YScInGa in P4mm | r2SCAN | width of the hyperbolic frequency range 0.00 eV | ⟨ε2^inter⟩ (800–2500 nm) 32